Stillinger-Weber (force field) gives Cd6SSe2Te3 (P3m1) a volume of the unit cell (12 atoms) of 362.4 Å³.
PBE predicts that CoAuSe$_{4}$ (P2$_{1}$/c, No. 14) has a unit cell volume of 236.2 Å³ and a number of formula units Z of 2.